Calculated properties

Crystal & Space group & Functional & Result \\
\hline
YSc$_{4}$Ni$_{5}$ intermetallic & P4/mmm, tetragonal & PBEsol & conventional cell volume 158.6 Å³; number of atoms in the cell 10 \\
Hf$_{2}$SiGe & Pmmm, orthorhombic & LAK & unit cell volume 74.47 Å³; number of atoms in the cell 4 \\
K$_{3}$NaFeCl$_{6}$ (potassium sodium iron chloride) & P2$_{1}$/m, monoclinic & r²SCAN+U+rVV10 & unit cell volume (22 atoms) 906.2 Å³; volume per atom 41.19 Å³ \\
Nb$_{2}$TaMo intermetallic & Fm$\bar{3}$m, cubic & LDA & unit cell volume 264.0 Å³; number of atoms in the cell 16 \\
V$_{2}$O$_{5}$ (vanadium oxide) & Pnma, orthorhombic & r²SCAN+rVV10 & unit-cell volume (Z = 4) 346.4 Å³ \\
Ti$_{2}$Sn$_{3}$S$_{7}$Se$_{3}$ & P3m1, trigonal & r²SCAN+D3(BJ) & cell volume 336.6 Å³; number of formula units Z 1 \\
Ca$_{5}$MgSe$_{6}$ (calcium magnesium selenide) & Cm, monoclinic & r2SCAN & unit cell volume 806.9 Å³; number of formula units Z 2; volume per atom 33.62 Å³ \\
Mg$_{3}$ZnO$_{4}$ (magnesium zinc oxide) & P3m1, trigonal & rigid-ion Morse (force field) & volume of the unit cell 95.93 Å³; number of formula units Z 1; volume per atom 11.99 Å³ \\
Cu$_{2}$P (copper phosphide) & Fm$\bar{3}$m, cubic & r2SCAN & unit cell volume (Z = 4) 161.5 Å³ \\
Ga$_{3}$Al$_{2}$As$_{5}$ (gallium aluminum arsenide) & R3m, rhombohedral & MACE-MPA-0+D3(BJ) (machine-learned potential) & cell volume V (hexagonal axes) 684.4 Å³; number of formula units Z 3 \\
Sc$_{4}$BS$_{3}$ & R$\bar{3}$m, rhombohedral & r2SCAN & conventional cell volume (hexagonal axes) 412.1 Å³; number of atoms in the cell 24; volume per atom 17.17 Å³ \\
In$_{3}$Ga$_{2}$P$_{5}$ (indium gallium phosphide) & R$\bar{3}$m, rhombohedral & MACE-MPA-0 (machine-learned potential) & cell volume (hexagonal axes, 30 atoms) 578.4 Å³; volume per atom 19.28 Å³ \\
Hf$_{4}$InGa intermetallic & Cmmm, orthorhombic & r2SCAN & unit cell volume 249.1 Å³; number of atoms in the cell 12; volume per atom 20.76 Å³ \\
UNi$_{2}$In intermetallic & Fm$\bar{3}$m, cubic & PET-OMat-S (machine-learned potential) & unit-cell volume 270.0 Å³; number of atoms in the cell 16 \\
Ga4InAlAs6 & #8 & MACE-MPA-0 (machine-learned potential) & cell volume 590.0 Å³; number of formula units Z 2; volume per atom 24.58 Å³ \\
wolframite InNbO$_{4}$ & - & r2SCAN & unit cell volume 145.1 Å³; number of formula units Z 2 \\
MgZn$_{7}$S$_{7}$Se & P3m1, trigonal & PET-MAD-S 1.6 (machine-learned potential) & unit-cell volume 325.1 Å³; number of formula units Z 1 \\
BAl$_{4}$Sb$_{5}$ & I$\bar{4}$, tetragonal & r2SCAN & unit-cell volume (Z = 2) 537.5 Å³ \\
K$_{2}$Sb$_{2}$STe$_{2}$Se & P1, triclinic & PBEsol & conventional cell volume 274.6 Å³; number of atoms in the cell 8; volume per atom 34.32 Å³ \\
B2 MnAu & - & MACE-MPA-0 (machine-learned potential) & unit cell volume (Z = 1) 33.29 Å³ \\
ZrTiN$_{2}$ (zirconium titanium nitride) & P$\bar{6}$m2, hexagonal & PBEsol & unit cell volume 43.39 Å³; number of formula units Z 1 \\
KRbLi$_{2}$Te$_{2}$ (potassium rubidium lithium telluride) & P4mm, tetragonal & rev-vdW-DF2 & volume of the unit cell (6 atoms) 184.9 Å³ \\
YbAgGe (ytterbium silver germanide) & P$\bar{6}$2m, hexagonal & r²SCAN+rVV10 & volume of the conventional unit cell 182.2 Å³; number of formula units Z 3 \\
LiCd$_{2}$AlSe$_{4}$ (lithium cadmium aluminum selenide) & I$\bar{4}$2m, tetragonal & PET-MAD-S 1.6 (machine-learned potential) & volume of the unit cell (Z = 2) 414.5 Å³; volume per atom 25.91 Å³ \\
PbTeO$_{3}$ & P2$_{1}$/m, monoclinic & SevenNet-0 (machine-learned potential) & unit cell volume 180.9 Å³; number of formula units Z 2 \\
BaCa$_{2}$MgSi$_{2}$O$_{8}$ & P$\bar{3}$m1, trigonal & PBEsol & volume of the conventional unit cell (Z = 1) 171.9 Å³ \\
Cd$_{4}$SeTe$_{3}$ & Cmmm, orthorhombic & PET-MAD-S 1.6 (machine-learned potential) & unit cell volume (16 atoms) 430.3 Å³ \\
LaNi3Rh2 & P6/mmm & r2SCAN & unit cell volume 92.70 Å³; number of formula units Z 1 \\
NiFeO(PO$_{4}$) & Pnma, orthorhombic & r²SCAN+U & unit cell volume (Z = 4) 346.2 Å³ \\
La12Ni6Au & Im-3 & r2SCAN & unit cell volume (Z = 2) 1030 Å³ \\
SbSeBr & Pnma & PBE+D3(BJ) & cell volume V (Z = 4) 337.8 Å³ \\
Y$_{3}$GaC$_{3}$ (yttrium gallium carbide) & Pmma, orthorhombic & r2SCAN & cell volume V 248.5 Å³; number of atoms in the cell 14; volume per atom 17.75 Å³ \\